Crystal & Space group & Method & Result \\
\hline
K$_2$BeSi$_4$ & Pmmn, #59 & DFT (r2SCAN) & volume of the unit cell 382.2 Å³; number of atoms in the cell 14 \\
WSeTe & P$\bar{3}$m1, #164 & rev-vdW-DF2 & volume of the unit cell 275.1 Å³; number of atoms in the cell 12 \\
Cd$_4$Zn$_2$Al & I4/mmm, #139 & optB86b-vdW & volume of the unit cell (14 atoms) 289.5 Å³ \\
KMg$_3$ZnPAs$_2$ & Pmm2, #25 & DFT-LDA & volume of the unit cell (8 atoms) 177.8 Å³ \\
zincblende CuCl & F$\bar{4}$3m, #216 & PET-MAD-S 1.6 (machine-learned potential) & volume of the unit cell 153.0 Å³; number of formula units Z 4 \\
Ir$_2$FeAl & P4/mmm, #123 & DFT (r2SCAN) & volume of the unit cell (Z = 1) 53.68 Å³ \\
Rb2HfCl6 & R-3 & MACE-MPA-0 (machine-learned potential) & volume of the unit cell (hexagonal axes, Z = 3) 858.3 Å³ \\
Ba2Mg2AlGa5 & C222 & r2SCAN+D3(BJ)-ATM & volume of the unit cell 468.0 Å³; number of formula units Z 2; volume per atom 23.40 Å³ \\
NaLiTlMgSbSe$_4$ & R3m, #160 & DFT (r2SCAN) & volume of the unit cell (hexagonal axes) 687.4 Å³; number of atoms in the cell 27; volume per atom 25.46 Å³ \\
Sr2SnAgN & P4/mmm & PET-OMAD-S (machine-learned potential) & volume of the unit cell (5 atoms) 120.5 Å³ \\
Mg$_2$NiCu & Fm$\bar{3}$m, #225 & vdW-DF-C09 & volume of the unit cell (Z = 4) 229.8 Å³ \\
Cr3Si-type Ti$_3$Pt & - & r2SCAN+rVV10 & volume of the unit cell 125.6 Å³; number of atoms in the cell 8 \\
Au$_2$Ag$_2$SnSb & I4mm, #107 & DFT (r2SCAN) & volume of the unit cell 246.5 Å³; number of formula units Z 2 \\
SrPbPt2F12 & R-3m & hybrid DFT (HSE06) & volume of the unit cell (hexagonal axes) 661.8 Å³; number of formula units Z 3 \\
Ta3Nb2CN4 & P3m1 & DFT (PBEsol) & volume of the unit cell (10 atoms) 107.7 Å³ \\
Ta$_2$NiIrPt$_2$Zn$_2$ & C222, #21 & HSEsol & volume of the unit cell 228.7 Å³; number of formula units Z 2; volume per atom 14.30 Å³ \\
Pb$_4$Sn$_2$S$_3$Se$_3$ & Cm, #8 & MACE-MPA-0 (machine-learned potential) & volume of the unit cell 678.2 Å³; number of atoms in the cell 24 \\
Pd6Ge2Te & P-62c & r2SCAN+rVV10 & volume of the unit cell (18 atoms) 286.0 Å³; volume per atom 15.89 Å³ \\
La3Te2S & I4/mmm & DFT (PBE) & volume of the unit cell (Z = 2) 380.4 Å³ \\
CdHg$_3$Te$_4$ & I$\bar{4}$2m, #121 & PET-OMAD-S (machine-learned potential) & volume of the unit cell 552.8 Å³; number of formula units Z 2 \\
BaIr$_5$B$_3$ & Fmmm, #69 & DFT (r2SCAN) & volume of the unit cell (288 atoms) 4458 Å³; volume per atom 15.48 Å³ \\
YRhIr$_2$B & P4/mmm, #123 & DFT (r2SCAN) & volume of the unit cell (Z = 1) 73.70 Å³ \\
MgCdZnSe$_3$ & P3m1, #156 & SCAN & volume of the unit cell (Z = 1) 153.9 Å³ \\
TaWMoNi & F$\bar{4}$3m, #216 & MACE-MPA-0 (machine-learned potential) & volume of the unit cell (16 atoms) 242.6 Å³ \\